## InHfTe2 in R3m, rhombohedral
r2SCAN+rVV10 results
electrons per atom (filled shells, Te 5p): 4.3
band centre from the Fermi level (filled shells, Te 5p): -3.61 eV

## LaSn2Sb in P4/mmm, tetragonal
MACE-MPA-0 (machine-learned potential) results
shear modulus (Hill average): 18.54 GPa
Young's modulus (Hill average): 50.05 GPa
elastic constant C11: 79.08 GPa
elastic constant C12: 52.92 GPa
elastic constant C13: 44.97 GPa
elastic constant C33: 63.22 GPa

## ZnInCl3 in P1, triclinic
r²SCAN results
bulk modulus: 9 GPa

## Fr2RhF5 in P4/mmm, tetragonal, -3% biaxial strain in the (001) plane
r2SCAN-L results
largest spin moment on one atom: 0.000 μB

## K2S2O7 in C2/c
r²SCAN results
electron mass (at 2° from [101]): 0.48 m_e
electron mass (along b): 0.65 m_e
electron mass (at 27° from [10−1]): 0.68 m_e

## Sc2SnTe4 in C2/m, monoclinic
G0W0 with spin-orbit coupling results
calculated band gap: 1.45 eV

## K3Cd2SbO6 in C2/m, monoclinic
r²SCAN results
hole mass (at 2° from a): 2.7 m_e
hole mass (along b): 4.8 m_e
hole mass (at 2° from the normal to the ab plane): 7.5 m_e

## NaOH·H2O in Pbca, orthorhombic, p-type conduction
HSE06 + spin-orbit coupling results
remark: The holes are so heavy that they may hop rather than move in bands, which the calculation assumes
highest power factor over relaxation time (300 K): 12 ×10¹⁰ W/(m K² s)
highest power factor over relaxation time (600 K): 15 ×10¹⁰ W/(m K² s)
highest power factor over relaxation time (900 K): 15 ×10¹⁰ W/(m K² s)

## CeDy2TmN4 in P2/m, monoclinic
HSE06 results
remark: 4f levels left out
calculated band gap: 0.00 eV

## BaRh2Ge2 in I4/mmm, tetragonal
HSE06 + spin-orbit coupling results
undoped Seebeck coefficient with scattering by density of states (300 K): -1 μV/K
undoped Seebeck coefficient with scattering by density of states (600 K): 1 μV/K
undoped Seebeck coefficient with scattering by density of states (900 K): 4 μV/K

## Bi2O3 in P31c
GGA-PBEsol results
shear modulus: 35 GPa
Young's modulus: 84 GPa
lab value: Bi2O3 (β (tetragonal)): Young's modulus 90 GPa (490 nm film on fused quartz, (021) oriented, nanoindentation)

## CaIrSi3 in I4mm, tetragonal
PBEsol + spin-orbit coupling results
highest phonon energy: 55 meV

## Nb5In3 in Cmmm, orthorhombic
r²SCAN results
lowest optical phonon at the zone centre (negative if imaginary): 107.0 cm⁻¹

## Tl2ZrBr2Cl4 in C2/m, monoclinic
HSE06 results
calculated least direct gap: 4.11 eV
calculated band gap with spin-orbit coupling: 3.87 eV
calculated least direct gap with spin-orbit coupling: 4.06 eV

## YAuSn in P6_3mc, hexagonal
PBEsol + spin-orbit coupling results
electron phonon coupling lambda: 0.11
three lowest branches share of lambda: 27 %
superconducting temperature: 0.00 K
superconducting temperature anisotropic: 0.00 K
Sommerfeld coefficient with phonon enhancement: 1.3 mJ/(K² mol of formula units)
states of both spins at Fermi level: 0.16 per eV per atom

## ScInGa2N4 in R-3m, rhombohedral, neutral gallium on the indium site (Ga_In), 32-atom cell, from the pure elements
HSE06 results
remark: doubtful: it includes the strain energy of another functional's geometry
formation energy: -0.63 eV